Computed values

Task: estimate the PBEsol result for tetragonal PbTiO2Se (P4/mmm).
Answer: volume of the conventional unit cell (Z = 1) 80.88 Å³ and volume per atom 16.18 Å³

Q: What does HSE06 give for trigonal NaZr2N3 (P-3m1)?
A: The volume of the conventional unit cell (Z = 1) is 77.10 Å³.

Q: What does GFN1-xTB (tight binding) give for monoclinic W2MoS3Se3 (Cm) (remark: doubtful: it relaxed to a cell whose proportions differ from the given one's by over 8%)?
A: The volume of the conventional unit cell (18 atoms) is 321.9 Å³ and the volume per atom is 17.89 Å³.

Q: What does r²SCAN+U give for trigonal KMo(SO4)2 (P-3)?
A: The volume of the conventional unit cell is 167.9 Å³ and the number of atoms in the cell is 12.

Task: estimate the PBE result for monoclinic Hf2TiN3 (P2/m).
Answer: volume of the conventional unit cell 132.9 Å³ and number of atoms in the cell 12

Task: estimate the HSE06 result for MgGa3 (I4/mmm).
Answer: volume of the conventional unit cell 147.1 Å³ and number of formula units Z 2

Task: estimate the r²SCAN+rVV10 result for orthorhombic CdHgS2 (Pmc21).
Answer: volume of the conventional unit cell 202.6 Å³ and number of formula units Z 2

Task: estimate the rVV10 result for tetragonal NiCuS2 (P-4m2).
Answer: volume of the conventional unit cell (Z = 1) 70.02 Å³

Q: What does r2SCAN give for hexagonal RuCrCN (P63mc)?
A: The volume of the conventional unit cell (Z = 2) is 73.41 Å³ and the volume per atom is 9.176 Å³.

Q: What does optB86b-vdW give for CrVO4-type InPO4?
A: The volume of the conventional unit cell is 293.5 Å³ and the number of atoms in the cell is 24.

Q: What does r²SCAN+SOC give for orthorhombic In7Zn5 (Pmm2)?
A: The volume of the conventional unit cell is 258.4 Å³ and the number of formula units Z is 1.

Task: estimate the PBEsol result for ScGaN2 (R-3m).
Answer: volume of the conventional unit cell (hexagonal axes) 123.6 Å³ and number of formula units Z 3